## Cu$_{2}$NiSiO$_{5}$ (C2/m, #12), temperature: 300, grain: 20, mass of: Cu, mass: 24.0
Boltzmann equation in the hybrid HSE06, with Cu's mass set to 24 results
remark: without scattering by spins
mean lattice thermal conductivity at 300 K by the Boltzmann equation in HSE06, with one element's mass changed: 6.19 W/(m K)
lattice thermal conductivity in its best direction at 300 K by the Boltzmann equation in HSE06, with one element's mass changed: 9.02 W/(m K)
lattice thermal conductivity in its worst direction at 300 K by the Boltzmann equation in HSE06, with one element's mass changed: 3.88 W/(m K)
ratio of the best direction's lattice thermal conductivity to the worst's at 300 K by the Boltzmann equation in HSE06, with one element's mass changed: 2.33
mean lattice thermal conductivity with one isotope of each element at 300 K by the Boltzmann equation in HSE06, with one element's mass changed: 6.21 W/(m K)
lattice thermal conductivity along a at 300 K by the Boltzmann equation in HSE06, with one element's mass changed: 6.78 W/(m K)

## LiSrBS3 (Pnma)
r2SCAN meta-GGA results
mean Bader basin volume (Li): 3.7 Å³
mean Bader basin volume (Sr): 18.6 Å³
mean Bader basin volume (B): 4.4 Å³
mean Bader basin volume (S): 31.7 Å³

## ZnGa$_{2}$Te$_{3}$Se (P1, #1)
r2SCAN and r2SCAN+rVV10 results
highest polar longitudinal frequency: 246 cm-1

## EuSO4 (Pnma)
r2SCAN meta-GGA results
remark: has imaginary modes; without LO-TO splitting
top optical phonon: 1236 cm⁻¹

## monoclinic NaSbS$_{2}$ (C2/c, #15), n-type carriers
HSE06 with spin–orbit coupling results
Seebeck coefficient at 300 K (doping 1e+18 per cm³): -544 μV/K
Seebeck coefficient at 300 K (doping 1e+19 per cm³): -353 μV/K
Seebeck coefficient at 300 K (doping 1e+20 per cm³): -186 μV/K
Seebeck coefficient at 300 K (doping 1e+21 per cm³): -52 μV/K

## YSiBO$_{5}$ (P3$_{1}$, #144)
r2SCAN meta-GGA results
mean phonon frequency (Y): 168 cm-1
mean phonon frequency (Si): 601 cm-1
mean phonon frequency (B): 853 cm-1
mean phonon frequency (O): 535 cm-1

## Ir(111) on quartz-type SiO$_{2}$(0001)
r2SCAN+rVV10 results
remark: this method failed a lab check: a work of adhesion's change between two substrates
work of separation: 0.370 J/m²
work of adhesion (at most twice the metal's surface energy): 0.368 J/m²
contact angle: 151 degrees

## NiSiTe (Pca21)
HSE06 with spin–orbit coupling results
undoped conductivity over relaxation time (300 K): 44 ×10¹⁸ per Ω m s
undoped conductivity over relaxation time (600 K): 48 ×10¹⁸ per Ω m s
undoped conductivity over relaxation time (900 K): 54 ×10¹⁸ per Ω m s

## LaSeF (P6$_{3}$/mmc, #194), H at an interstitial site
r2SCAN with HSE06 band edges results
transition level above valence band (+1/-1): 1.98 eV
transition level below conduction band (+1/-1): 0.65 eV

## hafnon (HfSiO$_{4}$), hafnium–oxygen divacancy
PBE0 results
remark: v_Hf–v_O(-4) may not be converged
transition level above valence band (-3/-4): 5.20 eV

## In$_{7}$NiSe$_{8}$ (Cm, #8), far pair
r2SCAN+rVV10 results
shortest distance between the two Ni atoms: 5.377 Å

## Hf$_{5}$Sn$_{3}$B (P6$_{3}$/mcm, #193), (0001) surface
r2SCAN meta-GGA results
surface energy: 1.8 J/m²